Simulation summary

According to r2SCAN+rVV10, tetragonal Na₂HgSiS₄ (I4̄, no. 82) has a m_e* in the ab plane of 0.37 m₀ and a m_e* along c of 0.38 m₀.

According to r2SCAN meta-GGA, monoclinic Ce₂Rh₂Ga (C2/c, no. 15) has a 46 component of the elastic stiffness tensor in Voigt notation of 4.3 GPa.

At the PET-OMat-S (machine-learned potential) level, cubic W₇Ni (Im3̄m, no. 229) shows a polycrystalline shear modulus in the Voigt-Reuss-Hill approximation of 115.5 GPa, an E_VRH of 303.6 GPa, a c11 of 385.3 GPa, a c12 of 216.5 GPa, a c44 of 142.5 GPa and a VRH Poisson's ratio of 0.315.

According to r2SCAN+rVV10 with HSE06 band edges, an osmium(0001) contact to single-layer zirconium triselenide (remark: the sheet didn't stay whole; this method failed a lab check: a barrier's change between two contacts, against spectra) has an n-type barrier height of 0.121 eV and a p-type barrier height of 1.103 eV.

At the BLYP level, tetragonal RbMg₄Sb₃ (P4/mmm, no. 123) (at 2 GPa) shows a lowest optical phonon frequency at Γ (imaginary shown as negative) of 44.08 1/cm.

At the HSE06 hybrid DFT level, the orthorhombic BaLaAuTe₃(010) surface (Cmcm, no. 63) (Ba termination above 2 Te, from the bulk band edges) shows a surface EA of 1.90 eV.

At the r2SCAN+U+rVV10 level, monoclinic CsMn₂GeI₈ (C2/m, no. 12) shows a density of states at the Fermi level of 0.14 per eV per atom.

According to HSE06 hybrid DFT, rhombohedral Rb₄CaF₆ (R3̄c, no. 167) has a calculated electronic band gap of 7.97 eV.